Computed values

When TlPb2BrF4 (P4/mmm, #123) is calculated with r2SCAN meta-GGA, the energy above hull is 48 meV/atom, the cohesive energy is 3.68 eV/atom, the density is 7.46 g/cm³ and the formation energy with spin-orbit coupling is -2.002 eV/atom.